Calculated properties

## CuAu$_5$Ga$_2$ (space group #55)
r²SCAN results
E_above_hull: 61 meV per atom
crystal binding energy relative to isolated atoms: 3.41 eV/atom
DOS at the Fermi level: 0.26 per eV per atom
band-structure Sommerfeld coefficient γ$_{band}$: 4.80 mJ/(mol K²)
theoretical density: 14.59 g/cm³
ΔE$_f$ with SOC: -0.083 eV/atom

## SrAu$_4$ZnAl$_2$ (space group #166)
r²SCAN results
E_above_hull: 97 meV per atom
crystal binding energy relative to isolated atoms: 3.50 eV/atom
DOS at the Fermi level: 0.32 per eV per atom
band-structure Sommerfeld coefficient γ$_{band}$: 6.08 mJ/(mol K²)
theoretical density: 10.46 g/cm³
ΔE$_f$ with SOC: -0.499 eV/atom

## MgYPdCu (space group F-43m)
GGA-PBEsol results
lowest Γ-point phonon frequency excluding acoustic modes (imaginary reported as negative): 78.66 cm⁻¹
mean linear thermal expansivity at room temperature: 16.58 ×10⁻⁶ K⁻¹
Grüneisen parameter at room temperature: 1.945
constant-pressure heat capacity at room temperature: 100.16 J/(mol K)
entropy S at T = 298.15 K: 161.84 J/(mol K)

## FeGeAsO (space group #129)
r²SCAN+rVV10 results
E_above_hull: 460 meV per atom
crystal binding energy relative to isolated atoms: 4.06 eV/atom
DOS at the Fermi level: 0.25 per eV per atom
band-structure Sommerfeld coefficient γ$_{band}$: 2.40 mJ/(mol K²)
theoretical density: 4.84 g/cm³

## BaCaMg$_2$Si$_2$ (space group #164)
r²SCAN results
E_above_hull: 65 meV per atom
crystal binding energy relative to isolated atoms: 3.24 eV/atom
DOS at the Fermi level: 0.10 per eV per atom
band-structure Sommerfeld coefficient γ$_{band}$: 1.44 mJ/(mol K²)
theoretical density: 2.99 g/cm³

## Cu$_2$TiTe$_3$ (space group #12)
r²SCAN results
E_above_hull: 0.0 meV per atom
crystal binding energy relative to isolated atoms: 3.70 eV/atom
DOS at the Fermi level: 0.03 per eV per atom
band-structure Sommerfeld coefficient γ$_{band}$: 0.48 mJ/(mol K²)
theoretical density: 6.51 g/cm³
ΔE$_f$ with SOC: -0.483 eV/atom

## Ti$_6$CoP$_2$ (space group #189)
r²SCAN results
E_above_hull: 51 meV per atom
crystal binding energy relative to isolated atoms: 5.24 eV/atom
DOS at the Fermi level: 0.61 per eV per atom
band-structure Sommerfeld coefficient γ$_{band}$: 12.87 mJ/(mol K²)
theoretical density: 5.14 g/cm³

## Ba$_3$SrAs$_3$ (space group #198)
r²SCAN+rVV10 results
E_above_hull: 56 meV per atom
crystal binding energy relative to isolated atoms: 3.86 eV/atom
DOS at the Fermi level: 1.09 per eV per atom
band-structure Sommerfeld coefficient γ$_{band}$: 17.99 mJ/(mol K²)
theoretical density: 5.12 g/cm³